DFT results

Ti3Nb3Ge2 (space group R32, no. 155) by r²SCAN → Ti 3d projected DOS at the Fermi level (states/eV per Ti atom) 1.32, Nb 4d projected DOS at the Fermi level (states/eV per Nb atom) 1.32, Ge 4s projected DOS at the Fermi level (states/eV per Ge atom) 0.026, Ge 4p projected DOS at the Fermi level (states/eV per Ge atom) 0.28
Ba4PSe2Br (space group P2/m, no. 10) by r2SCAN+rVV10 → energy above the convex hull 35 meV atom⁻¹, atomization energy per atom 4.51 eV/atom, ρ_calc 4.69 g/cm3
Ca2GaTaO6 (space group P21/c) by r²SCAN → EFG tensor eigenvalue Vzz for Ca -2.16 ×10²¹ V/m², (Vxx − Vyy)/Vzz at the Ca site 0.32, Ca NQCC (absolute value) 2.13 MHz, position of the highest-frequency peak in the calcium NQR spectrum 0.452 MHz, EFG tensor eigenvalue Vzz for Ga -0.61 ×10²¹ V/m², (Vxx − Vyy)/Vzz at the Ga site 0.33
LiNiUS3 (space group P2_1/m, no. 11) by r²SCAN → Ni 3d projected DOS at the Fermi level (states/eV per Ni atom) 0.65, U 6d projected DOS at the Fermi level (states/eV per U atom) 0.040, U 5f projected DOS at the Fermi level (states/eV per U atom) 0.63, S 3p projected DOS at the Fermi level (states/eV per S atom) 0.085
VMo2SiN2 (space group P4mm) by r²SCAN → volume per atom 11 Å3/atom
KTl4Cl5 (space group Immm, no. 71) by r2SCAN+rVV10 → calculated band-gap energy 2.9 eV
SrMoSiO5 (space group C2/c, no. 15) by r2SCAN+U → elastic tensor component C46 12.0 GPa
CaAu3Ge (space group P4/nmm, no. 129) by r²SCAN → elastic tensor component C11 94.3 GPa, elastic tensor component C12 68.8 GPa, elastic tensor component C13 88.5 GPa, elastic tensor component C33 148 GPa, elastic tensor component C44 23.0 GPa, elastic tensor component C66 35.9 GPa
AsTe5 (space group Cmmm, no. 65) by r2SCAN+rVV10 → As 4s PDOS per atom integrated over occupied states 1.9, centre of gravity of the occupied As 4s states with respect to the Fermi energy -10.62 eV, As 4p PDOS per atom integrated over occupied states 3.1, centre of gravity of the occupied As 4p states with respect to the Fermi energy -3.72 eV, Te 5s PDOS per atom integrated over occupied states 1.9, centre of gravity of the occupied Te 5s states with respect to the Fermi energy -11.42 eV
LaBi3Fe4O12 (space group Pm, no. 6) by r2SCAN+U shifted to the HSE06 gap → refractive index nb at 589 nm 2.63, 589 nm refractive index for polarization 24° off the c-axis 2.63, refractive index at 589 nm in a direction 25° from the a axis 2.66
zircon-type YVO4, vanadium self-interstitial by HSE06 (remark: further charges may be stable) → zero-phonon line (ZPL) for electron capture at q = +3 2.38 eV, E_rel (e⁻ capture at q = +3) 0.71 eV, ⟨ħω⟩ (e⁻ capture, initial q = +3) 74 meV, lower limit on the Huang–Rhys factor for electron capture by a center of charge +3 9.6, classical NMP barrier (e⁻ capture, initial charge state +3) 0.99 eV, photoluminescence peak energy for radiative recombination of a conduction-band electron with the defect in charge state +3 1.67 eV
ZnGa2GeN4 (space group I-42m, no. 121), O atom occupying a N lattice site (O_N), in equilibrium with the host's decomposition products by r2SCAN with HSE06 band edges → E_f(q = +1, EF = E_VBM) -1.40 eV, E_f(q = 0, EF = E_VBM) 1.56 eV
SrAs2O6 (space group P-31m, no. 162), As monovacancy (V_As), in the growth regime where the defect forms most readily by r2SCAN with HSE06 band edges → E_f(q = +1, EF = E_VBM) 6.71 eV, E_f(q = 0, EF = E_VBM) 8.11 eV, E_f(q = -1, EF = E_VBM) 10.70 eV, E_f(q = -2, EF = E_VBM) 14.52 eV, E_f(q = -3, EF = E_VBM) 18.45 eV
Y4Mg3Rh2 (space group P2/m, no. 10) by r²SCAN → average QTAIM charge of Y 1.30 e, average QTAIM charge of Mg 0.02 e, average QTAIM charge of Rh -2.64 e
Rb2PdC2 (space group P-3m1) by r2SCAN with spin–orbit coupling → intrinsic thermopower at 900 K -129 μV/K
Ba2La4CuPtO10 (space group Cmmm, no. 65) by r²SCAN → net spin moment 0.1 μB per atom